Compound & Symmetry & Method & Result \\
\hline
Ag$_4$Au$_4$Te & I4/mmm & r²SCAN & number of electrons in occupied 5p states per Te atom 4.5; normalized first moment of the occupied Te 5p projected density of states about E$_F$ -4.09 eV \\
FrRhH$_4$ & C2/c & r²SCAN & first-neighbor distance r(Rh–H) 1.56 Å; first-neighbor distance r(Fr–H) 2.91 Å \\